Simulation summary

Nb₂Fe [Pmmm] was studied in GGA-PBEsol, where its unit cell volume (12 atoms) equals 181.4 Å³.